{"formula": "cubic Ir7Ga", "sg": "Fm-3m", "xc": "rMS-RPBEl", "unit cell volume [Å³]": 447.9, "number of atoms in the cell": 32, "volume per atom [Å³]": 14.00}
{"formula": "orthorhombic FeO3", "sg": "I222", "xc": "r2SCAN+U", "volume of the unit cell [Å³]": 213.0, "number of formula units Z": 4, "volume per atom [Å³]": 13.31}
{"formula": "RbNbTeO6", "sg": "Imma", "xc": "r2SCAN+rVV10", "cell volume [Å³]": 541.1, "number of atoms in the cell": 36}
{"formula": "HfNbMn2", "sg": "P4/mmm", "xc": "BEEF-vdW", "cell volume V [Å³]": 60.31, "number of atoms in the cell": 4}
{"formula": "orthorhombic CsNbB2O6", "sg": "Pmn21", "xc": "B3LYP", "cell volume V [Å³]": 305.6, "number of atoms in the cell": 20}
{"formula": "monoclinic Mn2Pd3Au6", "sg": "C2/m", "xc": "PET-OMat-S (machine-learned potential)", "volume of the conventional unit cell [Å³]": 364.9, "number of atoms in the cell": 22}
{"formula": "Zn3Sn2SiO9", "sg": "C2", "xc": "GGA-PBEsol", "cell volume [Å³]": 463.1, "number of formula units Z": 2}
{"formula": "rhombohedral Rh3PtCu3", "sg": "R3m", "xc": "GGA-PBEsol", "cell volume V (hexagonal axes, Z = 3) [Å³]": 273.3}
{"formula": "cubic Laves phase HfMo2", "xc": "r2SCAN0", "unit cell volume (24 atoms) [Å³]": 425.5, "volume per atom [Å³]": 17.73}
{"formula": "monoclinic Ca3Ni2Sn4", "sg": "C2/m", "xc": "r²SCAN", "conventional cell volume (Z = 2) [Å³]": 428.4}
{"formula": "tetragonal PbOS", "sg": "P4/nmm", "xc": "LDA", "unit-cell volume (6 atoms) [Å³]": 99.49, "volume per atom [Å³]": 16.58}
{"formula": "tetragonal In2Ga5N7", "sg": "I-4m2", "xc": "r²SCAN", "unit-cell volume [Å³]": 349.4, "number of atoms in the cell": 28}
{"formula": "ZrTiO4", "sg": "P2/c", "xc": "PET-OMat-S+D3(BJ) (machine-learned potential)", "cell volume V [Å³]": 155.3, "number of atoms in the cell": 12, "volume per atom [Å³]": 12.94}
{"formula": "CsCl-type CsBr", "sg": "Pm-3m", "xc": "rev-vdW-DF2", "unit cell volume [Å³]": 78.21, "number of atoms in the cell": 2}
{"formula": "monoclinic RbK2InBr4", "sg": "P2/m", "xc": "r2SCAN+rVV10", "cell volume V (Z = 1) [Å³]": 290.7}
{"formula": "monoclinic Zn3Cd4SeTe6", "sg": "Cm", "xc": "PET-MAD-S 1.6 (machine-learned potential)", "unit cell volume [Å³]": 875.1, "number of formula units Z": 2}
{"formula": "rock salt PbSe", "sg": "Fm-3m", "xc": "PET-MAD-S 1.6 (machine-learned potential)", "volume of the unit cell [Å³]": 236.6, "number of atoms in the cell": 8}
{"formula": "monoclinic MgPb3Sn2Te6", "sg": "C2/m", "xc": "GGA-PBEsol", "unit cell volume [Å³]": 753.9, "number of atoms in the cell": 24}
{"formula": "trigonal TaNbC2", "sg": "P321", "xc": "PET-MAD-S 1.6 (machine-learned potential)", "cell volume [Å³]": 146.6, "number of formula units Z": 3}
{"formula": "La5Pb3P", "sg": "P63/mcm", "xc": "r²SCAN", "unit-cell volume [Å³]": 592.9, "number of formula units Z": 2}
{"formula": "tetragonal LaCuNiGe2", "sg": "P4/nmm", "xc": "GGA-PBEsol", "unit cell volume (Z = 2) [Å³]": 170.6}
{"formula": "hexagonal PtCu3", "sg": "P-6m2", "xc": "GGA-PBEsol", "volume of the unit cell (Z = 1) [Å³]": 50.02, "volume per atom [Å³]": 12.51}
{"formula": "orthorhombic MnPBr", "sg": "Pca21", "xc": "PET-OMat-S (machine-learned potential)", "remark": "not the ground state", "cell volume (Z = 4) [Å³]": 200.0}
{"formula": "tetragonal Sc5Sb4Se", "sg": "I4/m", "xc": "r²SCAN", "unit cell volume (Z = 2) [Å³]": 490.7}
{"formula": "tetragonal HgSn2Zn3O6", "sg": "P4mm", "xc": "r2SCAN+rVV10", "unit cell volume [Å³]": 175.3, "number of formula units Z": 1}
{"formula": "orthorhombic Nb2TiVO8", "sg": "Cmmm", "xc": "r²SCAN", "volume of the unit cell [Å³]": 266.5, "number of atoms in the cell": 24, "volume per atom [Å³]": 11.10}
{"formula": "SbGaP2", "sg": "P3m1", "xc": "LDA", "unit-cell volume [Å³]": 98.58, "number of atoms in the cell": 4}
{"formula": "orthorhombic W2TiMoSe8", "sg": "Pmm2", "xc": "r2SCAN+rVV10", "volume of the conventional unit cell (12 atoms) [Å³]": 251.5}
{"formula": "cubic Ta2MoRe", "sg": "Fm-3m", "xc": "GGA-PBEsol", "unit cell volume [Å³]": 257.8, "number of formula units Z": 4, "volume per atom [Å³]": 16.11}
{"formula": "MnSO4", "sg": "Cmcm", "xc": "r²SCAN", "cell volume V [Å³]": 288.2, "number of formula units Z": 4}
{"formula": "gupeiite (Fe3Si)", "xc": "revPBE+D3", "unit cell volume [Å³]": 169.0, "number of atoms in the cell": 16}
{"formula": "rhombohedral Zn5S3Se2", "sg": "R3m", "xc": "Stillinger-Weber (force field)", "unit cell volume (hexagonal axes) [Å³]": 630.5, "number of formula units Z": 3, "volume per atom [Å³]": 21.02}